Calculated properties

rhombohedral In6O (R-3m) by PBEsol → conventional cell volume (hexagonal axes) 1278 Å³, number of atoms in the cell 42